DFT results

monoclinic Hf$_{5}$N$_{2}$ (space group #15) was studied in DFT (PBEsol), where its bulk modulus equals 175 GPa.
C9H8N2O2S (space group P21) was studied in r2SCAN+rVV10, where its mean Bader charge (C) equals 0.30 e, its mean Bader charge (H) equals 0.13 e, its mean Bader charge (O) equals -1.14 e, its mean Bader charge (N) equals -0.81 e and its mean Bader charge (S) equals 0.12 e.
rhombohedral U$_{2}$SbTe (space group #166) was studied in r2SCAN+rVV10, where its net magnetic moment equals 1.48 μB per atom.
Within r2SCAN meta-GGA, tetragonal V$_{4}$W$_{4}$Cr (space group #139) is found to have a shear modulus of 71.5 GPa, a Young's modulus of 196 GPa, a Poisson ratio of 0.37, a density of 12.9 g/cm³, a hydrostatic bulk modulus of 257 GPa and a universal anisotropy index of 0.78.
Within r2SCAN meta-GGA, hexagonal Ta$_{2}$CN (space group #194) is found to have a volume of 10.9 Å³ per atom.
Within r2SCAN meta-GGA, the (001) surface of Ca2Ni4ZnP3 (space group P-4m2) (ending in half a plane of Ni over ZnP) is found to have a work function of 4.25 eV.
monoclinic Al$_{2}$B$_{4}$SbAs$_{5}$ (space group #8) was studied in r2SCAN meta-GGA, where its volume equals 17.3 Å³ per atom.
Within HSE06 hybrid DFT, triclinic TlBaFe$_{2}$Br$_{8}$ (space group #1) is found to have a computed least direct gap of 1.57 eV and a computed band gap with spin-orbit coupling of 1.56 eV.
trigonal CsGeSbBr$_{6}$ (space group #149) was studied in r2SCAN meta-GGA (remark: without LO-TO splitting), where its highest zone-center phonon frequency equals 189 cm⁻¹.
tetragonal SrNiSi$_{3}$ (space group #107) was studied in r2SCAN meta-GGA, where its reflectance (450 nm) equals 55 %, its reflectance (550 nm) equals 48 %, its reflectance (633 nm) equals 48 % and its reflectance (650 nm) equals 48 %.
NaLaCdCl6 (space group P-31c) was studied in r2SCAN+rVV10, where its energy above hull equals 74 meV/atom, its cohesive energy equals 3.77 eV/atom and its density equals 3.27 g/cm³.
CaCuAgIn (space group F-43m) was studied in r2SCAN meta-GGA, where its reflectance (450 nm) equals 60 %, its reflectance (550 nm) equals 77 %, its reflectance (633 nm) equals 78 % and its reflectance (650 nm) equals 78 %.
Within HSE06+D3, orthorhombic InAl$_{3}$Sb$_{4}$ (space group #31) is found to have a computed band gap of 1.43 eV.
orthorhombic C$_{16}$H$_{12}$N$_{2}$O$_{8}$Zn (space group #43) was studied in r2SCAN+rVV10, where its hole mass (along c) equals 7.7 m_e.
orthorhombic MgHg$_{2}$Hf$_{3}$Ti$_{3}$Ag$_{3}$ (space group #35) (+0.5% uniaxial strain along [010]) was studied in HSE06 hybrid DFT, where its volume equals 19.3 Å³ per atom.
C15 ZrW$_{2}$ (1 1 0) (outermost layer a half-occupied layer of W, subsurface ZrW) was studied in r2SCAN meta-GGA, where its tensile surface stress averaged over directions equals 2.8 N/m.